| Compound | Space group | Functional | Bulk modulus B_0 [GPa] |
|---|---|---|---|
| monoclinic C10H8CoN14 | C2/c, No. 15 | r²SCAN+rVV10 | 24 |